First-principles data

zincblende AlAs (F-43m, #216)
functional: LDA
cell volume V (8 atoms): 179.1 Å³

Co3Pt2PdNi2 (Pmmm)
functional: r2SCAN
unit-cell volume (Z = 1): 101.2 Å³

Li2IrIn (F-43m, #216)
functional: r2SCAN
conventional cell volume: 245.6 Å³
number of atoms in the cell: 16

AlRhS3 (P2_1/m, #11)
functional: r2SCAN+rVV10
unit cell volume: 348.0 Å³
number of formula units Z: 4
volume per atom: 17.40 Å³

cubic BaTiO3
functional: rigid-ion Morse (force field)
unit-cell volume (5 atoms): 64.12 Å³

zincblende BP
functional: WC
conventional cell volume: 92.60 Å³
number of atoms in the cell: 8

Ba2MgAl3Sn4 (P-4m2)
functional: r2SCAN
cell volume: 279.7 Å³
number of atoms in the cell: 10

Cs2PtI2Br2 (Pmm2, #25)
functional: SevenNet-0 (machine-learned potential)
cell volume (Z = 1): 339.5 Å³

SrCa5Ni3Si9 (Amm2, #38)
functional: SevenNet-l3i5 (machine-learned potential)
cell volume: 712.3 Å³
number of atoms in the cell: 36
volume per atom: 19.79 Å³

Hf2PdS6 (P-1)
functional: r2SCAN+D3(BJ)
unit cell volume (9 atoms): 184.7 Å³

LaIr2Al3 (P6/mmm, #191)
functional: LAK
volume of the unit cell (Z = 1): 110.6 Å³

Co2NiCu4 (P1, #1)
functional: MACE-MPA-0 (machine-learned potential)
unit cell volume: 80.46 Å³
number of formula units Z: 1

RhSn2 (Fm-3m, #225)
functional: PET-OMAD-S (machine-learned potential)
unit cell volume: 251.9 Å³
number of formula units Z: 4

YMn6Ge6 (P6/mmm)
functional: PBE
unit cell volume: 189.5 Å³
number of atoms in the cell: 13

RaF2 (Fm-3m, #225)
functional: PBEsol
unit cell volume (12 atoms): 253.7 Å³
volume per atom: 21.14 Å³

MgZnSSe (R3m, #160)
functional: PBEsol
volume of the conventional unit cell (hexagonal axes): 539.9 Å³
number of formula units Z: 6

ZnSiPAs (R3m, #160)
functional: PET-OMat-S (machine-learned potential)
unit cell volume (hexagonal axes, 12 atoms): 252.9 Å³

chalcopyrite BeCN2 (I-42d)
functional: PET-OMAD-S+D3(BJ) (machine-learned potential)
cell volume: 96.06 Å³
number of atoms in the cell: 16
volume per atom: 6.004 Å³

Zr3Si3N8 (R-3m, #166)
functional: PBE0
unit cell volume (hexagonal axes): 453.5 Å³
number of formula units Z: 3

Sr2LaTe3 (P-3m1)
functional: r2SCAN
unit cell volume: 217.4 Å³
number of atoms in the cell: 6

MgNiAgIn (F-43m)
functional: AM05
cell volume V (16 atoms): 259.9 Å³

CoSeCl (P-3m1, #164)
functional: r2SCAN+rVV10
cell volume (6 atoms): 112.3 Å³

Ti3Si (Pm-3m, #221)
functional: r2SCAN
cell volume V: 62.08 Å³
number of atoms in the cell: 4

Ta6NiPt (Pm-3, #200)
functional: HSE06
unit cell volume: 133.9 Å³
number of atoms in the cell: 8

Pb2SnTaSe2 (P-6m2, #187)
functional: r2SCAN
volume of the conventional unit cell: 157.9 Å³
number of formula units Z: 1
volume per atom: 26.32 Å³

VBO4 (I4_1/amd, #141)
functional: PBE
unit cell volume (Z = 4): 195.4 Å³

FeBr2 (P4_2/mnm, #136)
functional: PBE
remark: not the ground state
unit cell volume: 152.2 Å³
number of atoms in the cell: 6
volume per atom: 25.37 Å³

CaMo2O7 (P-1, #2)
functional: r2SCAN
cell volume (20 atoms): 258.6 Å³
volume per atom: 12.93 Å³

Cd3SeTe2 (P6_3mc, #186)
functional: PBEsol
cell volume (Z = 2): 385.3 Å³
volume per atom: 32.11 Å³

BaMgAg2V2O8 (P-3, #147)
functional: PBEsol+U
unit-cell volume: 189.0 Å³
number of atoms in the cell: 14

AgAl5 (P2/m, #10)
functional: PBE
conventional cell volume (Z = 1): 100.4 Å³

Ba5Sn2O9 (C2/m, #12)
functional: r2SCAN
unit cell volume: 1094 Å³
number of atoms in the cell: 64